DFT results

crystal & symmetry & case & method & remark & result \\
\hline
(1 1 0) zinc blende cadmium(II) selenide surface & #216 & - & r²SCAN+rVV10 & - & surface energy per unit area 0.5 J/m^2 \\
ScMo & Imma & - & r2SCAN & - & mean atoms-in-molecules (AIM) basin volume for Sc 12.2 Å³; mean atoms-in-molecules (AIM) basin volume for Mo 26.2 Å³ \\
Ag2SiS3 & #9 & - & MS0 & - & formation enthalpy -0.4 eV atom⁻¹ \\
MgCrF6 & P312 & neutral Cr interstitial, 24-atom cell & LDA & - & cell spin magnetic moment 12 μB; maximum local spin moment 3.054 μB \\
Zr3PdSi3 & #12 & +4.5% biaxial strain in the (001) plane, other dimensions held & r2SCAN & - & electronic DOS in a window of about ±0.4 eV centered on the Fermi energy 0.461 states/eV per atom; strain energy per atom 71.69 meV atom⁻¹; average in-plane stress (σxx + σyy)/2 (tensile > 0) 13.26 GPa \\
La7Ge3 & #186 & - & r2SCAN & - & mean atoms-in-molecules (AIM) basin volume for La 30.5 Å³; mean atoms-in-molecules (AIM) basin volume for Ge 35.7 Å³ \\
(1 1 1) Zr5Ga3 surface & #140 & - & r2SCAN & - & E_vac − EF 3.9 eV \\
Pb2V2O5(SeO3)2 & #2 & - & HSE06 & - & computed minimum direct band gap 3.86 eV \\
Mg4VO5 & #87 & - & r²SCAN+U+rVV10 & - & magnetic moment 0.0 μB/atom \\
Sc2Au4ZnAl & #166 & - & r2SCAN & - & free-carrier plasma energy without interband screening 5.57 eV; minimum unscreened ħω_p over polarizations 5.49 eV; energy of the lowest plasmon mode 12.67 eV; −ε′/ε″ (633 nm) 1.1; solar absorptivity of the opaque material 31 %; daylight transmission at 10 nm thickness 44 % \\
La2CoSi & P21/m & - & r2SCAN & - & volume per atom 25 Å3/atom \\
Tl2NpW3O12 & #166 & - & r2SCAN & - & ab-plane hole mass 15 m0; hole mass parallel to the c-axis 3.1 m0 \\
MgHgSn2P4 & #82 & Vac_Sn defect, site 2d at 0 0.5 0.75 & r²SCAN+rVV10 with HSE06 band edges & - & ZPL energy for electron capture by the +1 charge state 1.04 eV; reorganisation energy λ for electron capture by a centre of charge +1 0.17 eV; mean phonon energy ħω for electron capture at q = +1 34 meV; lower bound on the Huang–Rhys factor S for electron capture in charge state +1 4.9; classical activation energy for non-radiative electron capture by a centre of charge +1 1.14 eV; PL band maximum ħω_max for radiative capture of a CBM electron in charge state +1 0.87 eV \\
amorphous Cu70Si12Zr18 & - & - & r2SCAN & a learned potential made the glass & harmonic phonon specific heat at 100 K 0.241 J/g·K; harmonic phonon specific heat at 150 K 0.305 J/g·K; harmonic phonon specific heat at 200 K 0.336 J/g·K; harmonic phonon specific heat at 250 K 0.353 J/g·K; harmonic phonon specific heat at 300 K 0.363 J/g·K; harmonic phonon specific heat at 400 K 0.374 J/g·K \\
Np2MnIr3 & #166 & - & r2SCAN & - & width of the hyperbolic region 0.00 eV; interband ε2 averaged over 800–2500 nm 45 \\
HgI2 on WS2 & - & - & r²SCAN+rVV10 with HSE06 band edges & this method failed a lab check: barrier for holes & valence-band offset (WS2 minus HgI2) 0.593 eV \\
AgPO2F2 & #15 & - & HSE06 & - & computed minimum direct band gap 3.60 eV; computed fundamental gap including spin–orbit effects 3.54 eV \\
lanthanum(III) tungstate & #15 & Ru_W defect (4-fold site), 1 in 6 & PBEsol & - & cell spin magnetic moment 2 μB; maximum local spin moment 0.834 μB \\
2H-tungsten(IV) selenide & - & N_Se-Cl_Se pair & HSE06 & shallow levels aren't counted & only stable defect charge 0 e \\
Ga2TiO5 & #4 & electron transport & r²SCAN + spin-orbit coupling & - & S at carrier concentration 1e+18 cm⁻³ and T = 900 K -756 uV/K; S at carrier concentration 1e+19 cm⁻³ and T = 900 K -558 uV/K; S at carrier concentration 1e+20 cm⁻³ and T = 900 K -360 uV/K; S at carrier concentration 1e+21 cm⁻³ and T = 900 K -169 uV/K \\
Co2Ni2Ir5 & #12 & - & r2SCAN & - & volume per atom 13 Å3/atom \\
tetragonal AgInS2 (110) deposited on B3 BeTe (110) & - & - & r²SCAN+rVV10 with HSE06 band edges & not checked against measurements & valence-band offset (AgInS2 minus BeTe) -0.86 eV; conduction-band offset (AgInS2 minus BeTe) -1.79 eV \\
Y2HfO5 & #63 & at 300 K & r2SCAN & - & median mean free path of heat-carrying phonons 55 nm; median speed of heat-carrying phonons 3.0 km s⁻¹; median phonon lifetime (heat-carrying modes) 16 ps \\
Hf5Ru6In & Immm & - & r2SCAN & - & ωp 3.69 eV; root-mean-square Fermi velocity 6.45 ×10⁵ m/s; λ × ρ0 24.1 ×10⁻¹⁶ Ω m²; lowest free-carrier plasma energy 3.53 eV; largest principal plasma frequency 3.97 eV; resistivity × MFP along the best axis 21.0 ×10⁻¹⁶ Ω m² \\